Calculated properties

compound	space group	functional	ΔH_f [eV atom⁻¹]
TiCrAs	P-62m	PBEsol	-0.66
NdNi4Si	Cmmm	r2SCAN	-0.53
Ta2VSe2S4	Cm	r²SCAN+rVV10	-1.09
KFeSiO4	P63	r²SCAN+U	-2.43